## AgPdLa₃ (No. 2)
DFT (r2SCAN) results
product of resistivity and electron mean free path along the least favourable axis: 32.5 ×10⁻¹⁶ Ω m²

## AlGeBO₅ (No. 58)
r2SCAN+U results
density ρ: 4.07 g/cm3

## CoY₂RaO₅ (No. 71)
r2SCAN+U results
calculated E_gap: 2.8 eV

## MoV₂O₅ (No. 13)
r2SCAN+U results
enthalpy of formation: -2.3 eV atom⁻¹